Task: estimate the r²SCAN+rVV10 result for Rb2PbCl4F2 [C2/m].
Answer: energy above hull 28 meV/atom, cohesive energy 3.26 eV/atom, density 4.10 g/cm³ and formation energy with spin-orbit coupling -1.927 eV/atom

Q: What does r²SCAN+rVV10 give for CsRb2I3 [P-3m1]?
A: The energy above hull is 15 meV/atom, the cohesive energy is 2.86 eV/atom, the density is 3.70 g/cm³ and the formation energy with spin-orbit coupling is -1.713 eV/atom.

Task: estimate the r²SCAN+U result for γII-lithium iron silicate.
Answer: energy above hull 6 meV/atom and density 3.21 g/cm³

Task: estimate the r²SCAN+rVV10 result for CaIn2I4 [C2/m].
Answer: energy above hull 33 meV/atom, cohesive energy 2.96 eV/atom, density 4.68 g/cm³ and formation energy with spin-orbit coupling -1.040 eV/atom

Task: estimate the r²SCAN+U+rVV10 result for K3TiBr6 [P21/c].
Answer: energy above hull 0.0 meV/atom and density 3.31 g/cm³

Task: estimate the r²SCAN+U+rVV10 result for K2AgFeCl6 [P21/c].
Answer: energy above hull 0.0 meV/atom and density 3.09 g/cm³

Task: estimate the r²SCAN+rVV10 result for YAsS3 [Ama2].
Answer: energy above hull 82 meV/atom, cohesive energy 4.54 eV/atom and density 3.21 g/cm³

Experimentally, NaNO3 (R-3c) has a cohesive energy of 1795.4 kJ/mol (298 K) and a density of 2.261 g/cm³ (soda-niter).
Task: estimate the DFT-r2SCAN result for soda niter (sodium nitrate).
Answer: energy above hull 0.0 meV/atom, cohesive energy 3.88 eV/atom and density 2.32 g/cm³

Q: What does r²SCAN+U+rVV10 give for MnThBr6 [P-31m]?
A: The energy above hull is 91 meV/atom, the density is 4.68 g/cm³ and the formation energy with spin-orbit coupling is -1.614 eV/atom.

Task: estimate the r²SCAN+rVV10 result for Fr2LiAmI6 [Fm-3m].
Answer: energy above hull 0.0 meV/atom, density 5.61 g/cm³ and formation energy with spin-orbit coupling -1.537 eV/atom

Q: What does r²SCAN+rVV10 give for RbGaHfSe3 [P21/m]?
A: The energy above hull is 61 meV/atom, the cohesive energy is 4.35 eV/atom, the density is 5.65 g/cm³ and the formation energy with spin-orbit coupling is -1.235 eV/atom.

Q: What does DFT-r2SCAN give for RaEu2F8 [C2/m]?
A: The energy above hull is 0.0 meV/atom, the cohesive energy is 5.22 eV/atom, the density is 6.80 g/cm³ and the formation energy with spin-orbit coupling is -4.065 eV/atom.